Simulation summary

r2SCAN meta-GGA run on LaTi4N6 (Cmcm) finished: conventional cell volume (Z = 4) = 482.7 Å³
r2SCAN meta-GGA run on HfTiSi4 (Pm) finished: conventional cell volume = 91.29 Å³, number of formula units Z = 1
HSE06 hybrid DFT run on Fe₃TiHfAs₂ (#160) finished: conventional cell volume (hexagonal axes, 21 atoms) = 278.1 Å³
PET-OMat-S+D3(BJ) (machine-learned potential) run on Td-WSe₂ finished: conventional cell volume (12 atoms) = 245.4 Å³